Computed values

Task: estimate the PBEsol result for K<sub>2</sub>AuCoO<sub>4</sub> [No. 6].
Answer: unit cell volume (8 atoms) 147.1 Å³

Task: estimate the PBEsol result for Ba3GeSe5 [I4/mcm].
Answer: volume of the conventional unit cell 1063 Å³ and number of atoms in the cell 36

Task: estimate the r2SCAN result for Hf<sub>4</sub>NiIr [No. 216].
Answer: volume of the conventional unit cell (96 atoms) 1775 Å³

Q: What does MACE-MPA-0 (machine-learned potential) give for CuCdSn2O6 [R3]?
A: The cell volume (hexagonal axes, Z = 3) is 378.7 Å³.

Task: estimate the r2SCAN result for Mg2SnGeN4 [Pc].
Answer: unit cell volume 204.9 Å³, number of atoms in the cell 16 and volume per atom 12.80 Å³

Q: What does r2SCAN give for Hf<sub>2</sub>TiO<sub>6</sub> [No. 14]?
A: The unit cell volume (36 atoms) is 400.7 Å³.

Task: estimate the PET-OMat-S (machine-learned potential) result for Ga<sub>2</sub>AlP<sub>2</sub>N [No. 156].
Answer: volume of the conventional unit cell 105.8 Å³ and number of formula units Z 1

Task: estimate the optB86b-vdW+U result for Zn2SiGeP4 [I-4].
Answer: unit cell volume 311.7 Å³ and number of formula units Z 2

Task: estimate the PBEsol result for GeSi<sub>2</sub>C<sub>2</sub>Sn [No. 156].
Answer: cell volume V (6 atoms) 92.39 Å³

Task: estimate the PBEsol result for BaSrPtO<sub>3</sub> [No. 12].
Answer: cell volume V 384.7 Å³ and number of formula units Z 4

Q: What does PBE give for BaCeRh<sub>2</sub>P<sub>2</sub> [No. 164]?
A: The unit cell volume is 128.3 Å³ and the number of formula units Z is 1.

Q: What does r2SCAN give for HeTi<sub>2</sub>Ni<sub>2</sub>Al<sub>10</sub> [No. 139]?
A: The unit cell volume is 435.6 Å³ and the number of atoms in the cell is 30.

Q: What does MACE-MPA-0+D3(BJ) (machine-learned potential) give for hexagonal lanthanum oxysulfide [No. 164]?
A: The volume of the conventional unit cell is 97.09 Å³, the number of formula units Z is 1 and the volume per atom is 19.42 Å³.

Q: What does r2SCAN give for Mg<sub>4</sub>AuHg [No. 26]?
A: The volume of the unit cell is 238.2 Å³ and the number of formula units Z is 2.

Task: estimate the PET-OMat-S (machine-learned potential) result for RuNi<sub>3</sub>Co<sub>2</sub> [No. 156].
Answer: unit cell volume (6 atoms) 68.78 Å³

Q: What does WC give for NaLiNb<sub>2</sub>O<sub>6</sub> [No. 146]?
A: The cell volume V (hexagonal axes, 30 atoms) is 359.0 Å³.